DFT results

compound	symmetry	functional	unit cell volume [Å³]	number of formula units Z	volume per atom [Å³]
Mo2SSe3	No. 6	rev-vdW-DF2	122.1	1	20.35